CaC<sub>2</sub> (I4/mmm), silicon on the carbon site (Si<sub>C</sub>) / r2SCAN with HSE06 band edges (remark: further charges may be stable) / transition level above valence band (+4/+2) 1.82 eV / transition level below conduction band (+4/+2) 0.79 eV
C24H24N6O8S2Zn (P-1) / r2SCAN+rVV10 / volume 9.0 Å³/atom
CaLa<sub>3</sub>Fe (Pm-3m) / r2SCAN meta-GGA / mean Bader charge (Ca) 0.65 e / mean Bader charge (La) 0.34 e / mean Bader charge (Fe) -1.65 e
Y<sub>3</sub>AlVS<sub>7</sub> (P6<sub>3</sub>), at 600 K / r2SCAN meta-GGA / frequency below which heat is carried in 100 nm grains (50%) 50 cm-1 / frequency below which heat is carried in 100 nm grains (90%) 155 cm-1
MnRhO4 (P21/c) / HSE06 hybrid DFT / sizes of the largest moments within atomic spheres (Mn) 2.62 μB / sizes of the largest moments within atomic spheres (Rh) 0.50 μB / sizes of the largest moments within atomic spheres (O) 0.13 μB
TaCoB<sub>2</sub> (Pnma), single copper impurity atom / r2SCAN meta-GGA / heat of solution of Cu 0.68 eV / heat of solution of Cu at saturation 0.68 eV / change of volume by one atom of Cu 1.3 Å³ / excess of the heat at saturation over that from the element 0.00 eV
Bi<sub>2</sub>Te<sub>3</sub> (Fmm2) / r2SCAN + SOC / valence spin splitting 15 meV / conduction spin splitting 7 meV / conduction spin splitting coefficient α 0.07 eV Å
In<sub>4</sub>SiS<sub>4</sub> (Cc), p-type conduction / HSE06 + SOC / highest power factor over relaxation time (300 K) 10 ×10¹⁰ W/(m K² s) / highest power factor over relaxation time (600 K) 20 ×10¹⁰ W/(m K² s) / highest power factor over relaxation time (900 K) 27 ×10¹⁰ W/(m K² s)
Ba3NF3 (P21/m), F vacancy, site 2e at 0.65 0.25 0.61, in equilibrium with the phases into which the crystal would decompose / r2SCAN with HSE06 band edges (remark: further charges may be stable) / formation energy with Fermi level in mid gap 0.24 eV
Ta<sub>2</sub>Al<sub>2</sub>GeSi (Amm2) / r2SCAN meta-GGA / volume 15.7 Å³/atom
ordered Hf<sub>0.5</sub>Zr<sub>0.5</sub>Fe<sub>2</sub> (P-3m1) / PBEsol+DMFT / largest lasting moment of a d shell in the paramagnet 0.976 μB / largest instantaneous moment of a d shell 2.053 μB / mass enhancement of the quasiparticles 2.184
C12H16Cu2N8 (Fdd2) / r2SCAN+rVV10 / distance to the next valence band 0.00 eV
Yb<sub>2</sub>TcH<sub>6</sub> (Fm-3m) / r2SCAN meta-GGA / magnetic moment 0.00 μB/atom
Co<sub>2</sub>OF<sub>3</sub> (Imma) / r2SCAN+U / elastic constant (C44) 7.9 GPa / elastic constant (C55) 63.8 GPa / elastic constant (C66) 44.6 GPa
Ba<sub>3</sub>Ir(CN)<sub>3</sub> (P6<sub>3</sub>/m), sulfur on the nitrogen site (S<sub>N</sub>), in the growth that favours it most / r2SCAN with HSE06 band edges / formation energy with Fermi level at valence band top (charge +1) 2.96 eV / formation energy with Fermi level at valence band top (charge -1) 4.15 eV
Cs<sub>2</sub>Tl<sub>3</sub>NpO<sub>6</sub> (C2/m) / HSE06 hybrid DFT / calculated band gap 2.40 eV
Cs<sub>4</sub>Cu<sub>3</sub>Ag (Pmm2), +1% biaxial strain in the (001) plane / DFT (PBEsol) (remark: without LO-TO splitting) / highest zone-center phonon 219 cm-1
La<sub>3</sub>Ni<sub>2</sub>Si<sub>7</sub> (Cmmm) / r2SCAN meta-GGA / colour CIELAB (L*) 80 / colour CIELAB (a*) 1 / colour CIELAB (b*) 3 / colour CIELAB (C*) 3
Rb<sub>2</sub>CdNp<sub>3</sub>O<sub>12</sub> (P-1) / r2SCAN+U / magnetisation 0.035 T
antiperovskite Y<sub>3</sub>SnC / PBEsol + SOC / resistivity rise at 300 K 0.38 % per K / resistivity at 77 K 4.2 μΩ cm / resistivity of 8nm wire along best of three axes at 300 K 62 μΩ cm / current weighted mean free path at 300 K 8.2 nm / Drude lifetime at 300 K 18 fs / electronic thermal conductivity by Wiedemann Franz at 300 K 26 W/(m K)
LuCo3P2 (Pmmn) / r2SCAN meta-GGA / formation energy -0.89 eV/atom
CdRhPuO<sub>6</sub> (P-31c) / r2SCAN meta-GGA / energy above hull 56 meV/atom / cohesive energy 4.72 eV/atom / density 7.93 g/cm³ / formation energy with spin-orbit coupling -1.806 eV/atom
Co<sub>2</sub>MnO<sub>3</sub> (Imm2), start: HSE06 / spin-polarised G0W0 from HSE06 / margin from the conduction edge up to the lowest empty d level by G0W0 from HSE06 1.63 eV
LaYSn2Sb2O12 (P31m), +2.25% biaxial strain in the (0001) plane, other dimensions held / PET-MAD-S 1.6 (machine-learned potential) / energy relative to the unstrained cell 15.90 meV/atom / mean in-plane stress, positive in tension 7.764 GPa
Mn<sub>13</sub>Fe<sub>3</sub>O<sub>32</sub> (C2/m) / r2SCAN+U / formation energy -1.64 eV/atom
MnP4O12 (P21) / r2SCAN+U / effective density of valence states at 300 K 1e+21 per cm³ / distance to the next valence band of its spin 0.00 eV / distance to the valence top of the other spin 0.07 eV
Rb<sub>4</sub>H<sub>2</sub>IBr (P2/m) / r2SCAN+rVV10 / mean Bader charge (Rb) 0.80 e / mean Bader charge (H) -0.78 e / mean Bader charge (I) -0.80 e / mean Bader charge (Br) -0.84 e
TiNi<sub>4</sub>As<sub>2</sub> (P4<sub>2</sub>/mnm) / r2SCAN meta-GGA / volume 12.7 Å³/atom
Mg<sub>2</sub>SnGeN<sub>4</sub> (Pmn2<sub>1</sub>), -1.5% uniaxial strain along [100], other dimensions held / r2SCAN meta-GGA / static dielectric constant 9.0
RhPd<sub>12</sub>Au<sub>3</sub> (P4/mmm) / r2SCAN + SOC / magnetic anisotropy constant 0.17 MJ/m³ / magnetic anisotropy energy 0.27 meV per magnetic atom / magnetic anisotropy field 1.9 T / magnetic hardness parameter 2.01 / bound on the energy product 11 kJ/m³ / spin magnetisation 0.23 T
La<sub>2</sub>NiRh<sub>4</sub>P<sub>3</sub> (P-4m2) / r2SCAN meta-GGA / elastic constant (C11) 224 GPa / elastic constant (C12) 112 GPa / elastic constant (C13) 133 GPa / elastic constant (C33) 250 GPa / elastic constant (C44) 72.6 GPa / elastic constant (C66) 47.5 GPa
NbPdAuZn (P4mm) / r2SCAN meta-GGA / reflectance (450 nm) 42 % / reflectance (550 nm) 57 % / reflectance (633 nm) 64 % / reflectance (650 nm) 66 %